Calculated properties

WMoIrAg, (001)-oriented slab, ca. 10 Å thick, in the ordered crystal's own setting by PBEsol+DMFT -> electronic heat capacity coefficient γ 12.880 mJ/(mol K²)
cubic Fr2AgCmCl6 (Fm-3m, cubic) by r2SCAN+rVV10 -> isochoric heat capacity (50 K) 1.76 k_B per atom, isochoric heat capacity (100 K) 2.42 k_B per atom, isochoric heat capacity (200 K) 2.80 k_B per atom, isochoric heat capacity (298 K) 2.91 k_B per atom, isochoric heat capacity (600 K) 2.97 k_B per atom, isochoric heat capacity (1000 K) 2.99 k_B per atom
KAl2Br7 (P21/c) by r2SCAN+rVV10 -> vibrational entropy (50 K) 107 J/(mol K), vibrational entropy (100 K) 215 J/(mol K), vibrational entropy (200 K) 354 J/(mol K), vibrational entropy (298 K) 444 J/(mol K), vibrational entropy (600 K) 612 J/(mol K), vibrational entropy (1000 K) 738 J/(mol K)
PtVMoS6 (Cm) by PBEsol+DMFT -> electronic heat capacity coefficient γ 8.514 mJ/(mol K²)